First-principles data

- InHBr₂ (I4/mcm): PBEsol cell volume V (Z = 4) 413.2 Å³
- HfRb₂F₆ (Fm-3m): r2SCAN cell volume V (36 atoms) 680.8 Å³
- ScLi₂RbSb₂ (P-3m1): LDA cell volume V (Z = 1) 151.0 Å³, volume per atom 25.16 Å³
- La₂CF₂ (P-3m1): rVV10 cell volume V 92.66 Å³, number of formula units Z 1
- CaNbO2S (P4/mmm): LAK cell volume V (Z = 1) 82.82 Å³
- KFeS2 (C2/c): PET-OMat-S (machine-learned potential) cell volume V 385.7 Å³, number of formula units Z 4
- PdHfMg (P4/nmm): r2SCAN cell volume V 110.5 Å³, number of atoms in the cell 6, volume per atom 18.42 Å³
- Mg₃CaP₂N₆ (P1): PET-OMat-S (machine-learned potential) cell volume V 141.2 Å³, number of formula units Z 1
- K2MgBe2Se4 (C2/m): r2SCAN cell volume V (Z = 2) 410.8 Å³, volume per atom 22.82 Å³
- MgFeMnV (P-43m): PET-OMat-S (machine-learned potential) cell volume V 219.4 Å³, number of formula units Z 4
- TaSc₂LiO₆ (P2₁/c): PBEsol cell volume V 218.0 Å³, number of atoms in the cell 20
- Sr₂TlCl₅ (P2₁/c): r2SCAN+rVV10 cell volume V 872.3 Å³, number of atoms in the cell 32, volume per atom 27.26 Å³